rhombohedral Ba₂PCl in R3̄m | r²SCAN+rVV10 and r²SCAN | Fröhlich α (electrons) 1.95 | binding energy of the electron polaron 56 meV | electron-polaron mass m_pol 0.71 m_0 | Frohlich coupling strength for holes 4.35 | E_b (hole polaron) 128 meV | average longitudinal optical (LO) phonon energy 28 meV
trigonal BaTiV₂O₈ in P3̄m1 | r²SCAN | Fröhlich α (electrons) 2.91 | binding energy of the electron polaron 232 meV | electron-polaron mass m_pol 2.5 m_0 | Frohlich coupling strength for holes 4.30 | E_b (hole polaron) 343 meV | average longitudinal optical (LO) phonon energy 78 meV
rhombohedral Y₆UO₁₂ in R3̄ | r²SCAN | Fröhlich α (electrons) 11.9 | average longitudinal optical (LO) phonon energy 68 meV
orthorhombic SrBi₂Ta₂O₉ in Cmc2₁ | r²SCAN+rVV10 and r²SCAN | Fröhlich α (electrons) 3.33 | binding energy of the electron polaron 230 meV | average longitudinal optical (LO) phonon energy 66 meV
tetragonal ZnBeSi₂N₄ in I4̄ | r²SCAN | Fröhlich α (electrons) 0.790 | binding energy of the electron polaron 89 meV | electron-polaron mass m_pol 0.51 m_0 | Frohlich coupling strength for holes 2.15 | E_b (hole polaron) 246 meV
orthorhombic PtSnSe in Pca2₁ | r²SCAN | Fröhlich α (electrons) 0.130 | binding energy of the electron polaron 2.6 meV | electron-polaron mass m_pol 0.17 m_0 | average longitudinal optical (LO) phonon energy 20 meV
orthorhombic ZnGaAlO₄ in Imma | r²SCAN | Fröhlich α (electrons) 1.29 | binding energy of the electron polaron 111 meV | electron-polaron mass m_pol 0.40 m_0 | average longitudinal optical (LO) phonon energy 84 meV
trigonal NaTlF₄ in P3₁21 | r²SCAN | Fröhlich α (electrons) 3.62 | binding energy of the electron polaron 163 meV | electron-polaron mass m_pol 1.3 m_0 | average longitudinal optical (LO) phonon energy 43 meV
rhombohedral SrBi₂HfO₆ in R3 | r²SCAN | Fröhlich α (electrons) 2.95 | binding energy of the electron polaron 168 meV | Frohlich coupling strength for holes 6.35 | average longitudinal optical (LO) phonon energy 55 meV
monoclinic LaSnF₇ in P2₁ | r²SCAN | Fröhlich α (electrons) 5.37 | binding energy of the electron polaron 260 meV | electron-polaron mass m_pol 4.5 m_0 | Frohlich coupling strength for holes 29.2 | average longitudinal optical (LO) phonon energy 45 meV
monoclinic SrGe(PO₄)₂ in C2/m | r²SCAN | Fröhlich α (electrons) 3.70 | binding energy of the electron polaron 198 meV | electron-polaron mass m_pol 1.6 m_0 | average longitudinal optical (LO) phonon energy 50 meV
hexagonal AlRhO₃ in P6₃/mmc | r²SCAN | Fröhlich α (electrons) 1.26 | binding energy of the electron polaron 106 meV | electron-polaron mass m_pol 1.8 m_0 | Frohlich coupling strength for holes 3.33 | average longitudinal optical (LO) phonon energy 83 meV